DFT results

[r²SCAN] Ta3Hf13N16 (Pm-3m): magnetic moment = 0.00 μB per formula unit
[WC] Fe4MnV5 (P4/mmm) (remark: doubtful): total spin moment = 0.39 μB per formula unit
[PBEsol+SOC] HfNb2V3N6 (P312): net magnetic moment = 0.39 μB/formula unit
[r²SCAN] PtCo2CaO6 (C2/m): magnetic moment per formula unit = 0.00 μB
[optB86b-vdW] SnVSSe3 (Cm) (remark: another spin order may be lower): magnetic moment = 1.03 μB per formula unit
[r²SCAN] NbTlO2F2 (Pc): magnetic moment = 0.00 μB per formula unit
[r²SCAN] K2VOF5 (I4mm): net magnetic moment = 0.00 μB/formula unit
[r2SCAN+U] V2Ti2O7 (C2/m): magnetic moment = 0.00 μB per formula unit
[LDA] NiPtCo2 (Pmmm) (remark: another spin order may be lower): total spin moment per formula unit = 4.29 μB
[r²SCAN] Nb2AsO6F (Imma): total magnetic moment per formula unit = 0.00 μB
[r²SCAN] Th4Si3As (Pm-3m): magnetic moment per formula unit = 0.00 μB
[r2SCAN+U] FeCoNiCuO4 (P4/nmm): net magnetic moment = 0.00 μB/formula unit
[PBEsol+SOC] UYO4 (I4_1/amd) (remark: doubtful): net moment per formula unit = 0.62 μB
[SOGGA] FeSi (P2_1/c) (remark: other calculations of this phase find no net moment): total spin moment = 0.75 μB per formula unit
[r²SCAN] AlLi2NaH6 (P1): total magnetic moment = 0.00 μB/formula unit
[r²SCAN] BaCoN (P4/mmm): magnetic moment = 0.00 μB/formula unit
[r2SCAN+D4] AlSe2H (Pm): net moment m per formula unit = 0.00 Bohr magnetons
[r²SCAN] Cu2CaO2 (I4_1/amd): net magnetic moment = 0.00 μB/formula unit
[r²SCAN] VCdF6 (R-3): net moment = 1.00 μB/formula unit
[HSE06] Cu2CrSiSe4 (Fmm2) (remark: another spin order may be lower): magnetic moment = 4.0 μB per formula unit
[PBEsol] LuRhGe (Pnma): total spin moment = 0.00 μB/formula unit
[r2SCAN+U] K3MnCO7P (P2_1/m): total magnetic moment = 0.00 μB per formula unit
[r²SCAN] Ag6V2C (R-3m): total magnetic moment = 0.00 μB/formula unit
[PBEsol] Ni6Co2FeMn3 (Pmm2) (remark: another spin order may be lower): magnetic moment = 15.72 μB per formula unit
[r2SCAN+rVV10] scheelite-type BiLiF4: net moment m per formula unit = 0.00 Bohr magnetons
[r²SCAN] SnNi3Ge (P-6m2): magnetic moment = 0.00 μB/formula unit
[r2SCAN+rVV10] In2ZnP4 (I-42d): total magnetic moment = 0.00 μB/formula unit
[r²SCAN] Li3UN3 (Pm-3m): net magnetic moment = 0.00 μB per formula unit
[PBEsol] AlCuNiCo (I-4m2) (remark: another spin order may be lower): total magnetization = 0.88 μB per formula unit
[r²SCAN] Nb4Ba3O12 (Im-3m): total magnetic moment per formula unit = 0.00 μB
[r2SCAN+D4] LiBiO2 (Ibam): magnetic moment = 0.00 μB per formula unit
[LDA (VWN)] MnCdTe2 (Pm): total spin moment per formula unit = 0.00 μB